| compound | space group | theory | result |
|---|---|---|---|
| TiFePt2 | Fmmm | HSE06 | unit-cell volume (Z = 4) 233.3 Å³ |
| NaMgSbCl6 | P312 | PBEsol | cell volume V (9 atoms) 230.7 Å³ |
| Sc5SiSe2S2 | C2/m | PET-MAD-S 1.6 (machine-learned potential) | unit-cell volume 388.4 Å³; number of atoms in the cell 20 |
| Hf2CoSi2 | C2/m | r²SCAN | volume of the unit cell (20 atoms) 307.0 Å³; volume per atom 15.35 Å³ |
| Ra2Pd2PtTl | Cm | r²SCAN | conventional cell volume (Z = 2) 346.7 Å³; volume per atom 28.89 Å³ |
| Ba12PtAu6 | Im-3 | r²SCAN | volume of the unit cell 1508 Å³; number of atoms in the cell 38 |
| GeSiAs | R-3m | r²SCAN+D4 | cell volume (hexagonal axes) 411.5 Å³; number of atoms in the cell 18 |
| Hf2RuPd | Fm-3m | r²SCAN | conventional cell volume (Z = 4) 279.7 Å³; volume per atom 17.48 Å³ |